First-principles data

* SiC in No. 156, vacant Si site, 1b position, fractional coordinates 1/3, 2/3, 0.2: r2SCAN with HSE06 band edges ZPL (h⁺ capture at q = +1) 1.37 eV, relaxation energy for hole capture in charge state +1 0.29 eV, mean phonon energy E<sub>ph</sub> for capture of a hole by the +1 charge state 94 meV, Huang–Rhys factor (lower bound) for hole capture in the +1 charge state 3.1, classical nonradiative hole-trapping barrier (defect charge +1 before capture) 0.99 eV, free-to-bound emission peak (radiative hole capture, initial q = +1) 1.08 eV
* Mg<sub>2</sub>GeSe<sub>4</sub> in No. 62, Mn dopant on a Mg site, 4a site at (0, 0, 0): r2SCAN with HSE06 band edges 0–0 transition energy for electron capture starting from charge state +1 1.76 eV, structural relaxation energy after a defect of charge +1 captures an electron 0.40 eV, average phonon energy for electron capture in charge state +1 24 meV, HR factor S, lower limit (e⁻ capture, charge state +1) 16.7, PL peak position for radiative electron capture by the +1 charge state 1.36 eV
* Ga<sub>2</sub>Al<sub>2</sub>As<sub>2</sub>O<sub>9</sub> in No. 55, vanadium dopant on an As site: r2SCAN with HSE06 band edges 0–0 transition energy for electron capture starting from charge state +1 3.23 eV, structural relaxation energy after a defect of charge +1 captures an electron 1.19 eV, average phonon energy for electron capture in charge state +1 82 meV, HR factor S, lower limit (e⁻ capture, charge state +1) 14.5, PL peak position for radiative electron capture by the +1 charge state 2.04 eV
* ZnInGaO4 in R3m, Li on Ga's site: HSE06 0–0 transition energy for electron capture starting from charge state -1 1.44 eV, structural relaxation energy after a defect of charge -1 captures an electron 1.12 eV, average phonon energy for electron capture in charge state -1 46 meV, HR factor S, lower limit (e⁻ capture, charge state -1) 24.4, classical nonradiative multiphonon (NMP) barrier for electron capture in charge state -1 0.02 eV
* zinc blende ZnTe, Ti dopant on a Zn site: HSE06 0–0 transition energy for electron capture starting from charge state +1 1.65 eV, structural relaxation energy after a defect of charge +1 captures an electron 0.21 eV, average phonon energy for electron capture in charge state +1 20 meV, HR factor S, lower limit (e⁻ capture, charge state +1) 10.5, classical nonradiative multiphonon (NMP) barrier for electron capture in charge state +1 2.41 eV, PL peak position for radiative electron capture by the +1 charge state 1.44 eV
* CaMgP2O7 in P-1, interstitial O: r2SCAN with HSE06 band edges 0–0 transition energy for electron capture starting from charge state -1 4.17 eV, structural relaxation energy after a defect of charge -1 captures an electron 2.31 eV, average phonon energy for electron capture in charge state -1 81 meV, HR factor S, lower limit (e⁻ capture, charge state -1) 28.6, classical nonradiative multiphonon (NMP) barrier for electron capture in charge state -1 0.38 eV, PL peak position for radiative electron capture by the -1 charge state 1.87 eV
* Ba<sub>2</sub>B<sub>4</sub>Se<sub>13</sub> in No. 14, F dopant on a Se site, site multiplicity 4, Wyckoff letter e, coordinates 0.46 0.23 0.94: r2SCAN with HSE06 band edges 0–0 transition energy for electron capture starting from charge state 0 1.35 eV, structural relaxation energy after a defect of charge 0 captures an electron 0.63 eV, average phonon energy for electron capture in charge state 0 27 meV, HR factor S, lower limit (e⁻ capture, charge state 0) 23.0, classical nonradiative multiphonon (NMP) barrier for electron capture in charge state 0 0.21 eV, PL peak position for radiative electron capture by the 0 charge state 0.72 eV
* Bi2Se2S in Pnma, S on Bi's site, site 4c at 0.01 0.25 0.17: r2SCAN+rVV10 with HSE06 band edges ZPL (h⁺ capture at q = 0) 1.00 eV, relaxation energy for hole capture in charge state 0 0.73 eV
* HgZn<sub>2</sub>Te<sub>3</sub> in No. 9, F dopant on a Te site, 4a site at (0.14, 0.09, 0.39): r2SCAN+rVV10 with HSE06 band edges ZPL (h⁺ capture at q = 0) 1.13 eV, mean phonon energy E<sub>ph</sub> for capture of a hole by the 0 charge state 8 meV, classical nonradiative hole-trapping barrier (defect charge 0 before capture) 0.02 eV
* Zn<sub>3</sub>BeTe<sub>4</sub> in No. 121, Al dopant on a Zn site, 4d site at (0, 0.5, 0.25): r2SCAN+rVV10 with HSE06 band edges ZPL (h⁺ capture at q = -1) 2.10 eV, relaxation energy for hole capture in charge state -1 0.58 eV, mean phonon energy E<sub>ph</sub> for capture of a hole by the -1 charge state 18 meV, Huang–Rhys factor (lower bound) for hole capture in the -1 charge state 32.4, classical nonradiative hole-trapping barrier (defect charge -1 before capture) 0.98 eV, free-to-bound emission peak (radiative hole capture, initial q = -1) 1.51 eV
* rhombohedral perovskite LaAlO<sub>3</sub>, Zr dopant on a La site: r2SCAN with HSE06 band edges ZPL (h⁺ capture at q = 0) 4.45 eV
* Hf<sub>3</sub>O<sub>3</sub>N<sub>2</sub> in No. 8, C dopant on a N site, 2a site at (0.62, 0, 0.69): r2SCAN with HSE06 band edges (remark: further charges may be stable) 0–0 transition energy for electron capture starting from charge state 0 3.11 eV, structural relaxation energy after a defect of charge 0 captures an electron 0.75 eV, average phonon energy for electron capture in charge state 0 54 meV, HR factor S, lower limit (e⁻ capture, charge state 0) 14.0, PL peak position for radiative electron capture by the 0 charge state 2.36 eV
* monoclinic HfO<sub>2</sub> in No. 14, Mg dopant on a Hf site: r2SCAN with HSE06 band edges (remark: further charges may be stable) 0–0 transition energy for electron capture starting from charge state -1 4.37 eV, structural relaxation energy after a defect of charge -1 captures an electron 1.27 eV, average phonon energy for electron capture in charge state -1 51 meV, HR factor S, lower limit (e⁻ capture, charge state -1) 24.9, classical nonradiative multiphonon (NMP) barrier for electron capture in charge state -1 1.89 eV, PL peak position for radiative electron capture by the -1 charge state 3.10 eV
* Ca<sub>4</sub>TiN<sub>4</sub> in No. 2, Sm dopant on a Ca site, Wyckoff site 2i, x = 0.27, y = 0.52, z = 0.93: r2SCAN with HSE06 band edges ZPL (h⁺ capture at q = 0) 2.33 eV, relaxation energy for hole capture in charge state 0 0.57 eV, mean phonon energy E<sub>ph</sub> for capture of a hole by the 0 charge state 48 meV, Huang–Rhys factor (lower bound) for hole capture in the 0 charge state 11.8, classical nonradiative hole-trapping barrier (defect charge 0 before capture) 1.35 eV, free-to-bound emission peak (radiative hole capture, initial q = 0) 1.76 eV
* La<sub>2</sub>MgNiO<sub>6</sub> in No. 148, Zr dopant on a La site: r2SCAN with HSE06 band edges (remark: further charges may be stable) ZPL (h⁺ capture at q = 0) 2.03 eV, relaxation energy for hole capture in charge state 0 0.62 eV, mean phonon energy E<sub>ph</sub> for capture of a hole by the 0 charge state 57 meV, Huang–Rhys factor (lower bound) for hole capture in the 0 charge state 11.0, classical nonradiative hole-trapping barrier (defect charge 0 before capture) 0.79 eV, free-to-bound emission peak (radiative hole capture, initial q = 0) 1.41 eV
* La4N2Se3 in C2/c, Dy on La's site, site 8f at 0.16 0.42 0.57: r2SCAN+rVV10 with HSE06 band edges (remark: further charges may be stable) 0–0 transition energy for electron capture starting from charge state +4 1.92 eV, structural relaxation energy after a defect of charge +4 captures an electron 0.69 eV, average phonon energy for electron capture in charge state +4 68 meV, classical nonradiative multiphonon (NMP) barrier for electron capture in charge state +4 0.56 eV, PL peak position for radiative electron capture by the +4 charge state 1.24 eV, emission bandwidth at room temperature for electron capture by a center of charge +4 0.55 eV
* cubic Sc<sub>2</sub>O<sub>3</sub> in No. 206, C dopant on an O site: HSE06 0–0 transition energy for electron capture starting from charge state +3 2.96 eV, structural relaxation energy after a defect of charge +3 captures an electron 1.98 eV, PL peak position for radiative electron capture by the +3 charge state 0.98 eV, emission bandwidth at room temperature for electron capture by a center of charge +3 0.81 eV
* 2H-MoSeS, F dopant on a Se site: r2SCAN+rVV10 with HSE06 band edges 0–0 transition energy for electron capture starting from charge state +1 0.82 eV, structural relaxation energy after a defect of charge +1 captures an electron 0.31 eV, average phonon energy for electron capture in charge state +1 27 meV, HR factor S, lower limit (e⁻ capture, charge state +1) 11.4, classical nonradiative multiphonon (NMP) barrier for electron capture in charge state +1 0.21 eV, PL peak position for radiative electron capture by the +1 charge state 0.51 eV
* Ba<sub>4</sub>Nb<sub>2</sub>TeO<sub>12</sub> in No. 160, Fe dopant on a Nb site, 3a site at (0, 0, 0.29): r2SCAN with HSE06 band edges ZPL (h⁺ capture at q = -4) 2.95 eV, relaxation energy for hole capture in charge state -4 0.77 eV, mean phonon energy E<sub>ph</sub> for capture of a hole by the -4 charge state 50 meV, spectral width of the emission at room temperature (h⁺ capture, initial q = -4) 0.54 eV
* InSbS3 in Pnma, Sn on Sb's site: r2SCAN+rVV10 with HSE06 band edges (remark: further charges may be stable) 0–0 transition energy for electron capture starting from charge state 0 1.36 eV, structural relaxation energy after a defect of charge 0 captures an electron 0.45 eV, average phonon energy for electron capture in charge state 0 25 meV, HR factor S, lower limit (e⁻ capture, charge state 0) 17.7, classical nonradiative multiphonon (NMP) barrier for electron capture in charge state 0 0.47 eV, PL peak position for radiative electron capture by the 0 charge state 0.92 eV
* In<sub>2</sub>TeO<sub>6</sub> in No. 150, O self-interstitial: r2SCAN with HSE06 band edges ZPL (h⁺ capture at q = 0) 1.66 eV, relaxation energy for hole capture in charge state 0 0.96 eV, classical nonradiative hole-trapping barrier (defect charge 0 before capture) 0.13 eV, free-to-bound emission peak (radiative hole capture, initial q = 0) 0.71 eV
* PdF4 in Fdd2, interstitial Pd: r2SCAN with HSE06 band edges (remark: further charges may be stable) 0–0 transition energy for electron capture starting from charge state +2 1.91 eV, structural relaxation energy after a defect of charge +2 captures an electron 0.17 eV, average phonon energy for electron capture in charge state +2 47 meV, HR factor S, lower limit (e⁻ capture, charge state +2) 3.7, classical nonradiative multiphonon (NMP) barrier for electron capture in charge state +2 4.41 eV, PL peak position for radiative electron capture by the +2 charge state 1.74 eV
* KLi4NbO5 in P-1, O vacancy, site 2i at 0.42 0.71 0.87: r2SCAN with HSE06 band edges ZPL (h⁺ capture at q = +1) 3.19 eV, relaxation energy for hole capture in charge state +1 1.31 eV, mean phonon energy E<sub>ph</sub> for capture of a hole by the +1 charge state 56 meV, Huang–Rhys factor (lower bound) for hole capture in the +1 charge state 23.3, free-to-bound emission peak (radiative hole capture, initial q = +1) 1.88 eV
* Pb<sub>2</sub>(SO<sub>4</sub>)F<sub>2</sub> in No. 15, F self-interstitial: r2SCAN with HSE06 band edges (remark: further charges may be stable) 0–0 transition energy for electron capture starting from charge state 0 4.12 eV, structural relaxation energy after a defect of charge 0 captures an electron 1.89 eV, average phonon energy for electron capture in charge state 0 73 meV, classical nonradiative multiphonon (NMP) barrier for electron capture in charge state 0 0.65 eV, PL peak position for radiative electron capture by the 0 charge state 2.23 eV, emission bandwidth at room temperature for electron capture by a center of charge 0 0.93 eV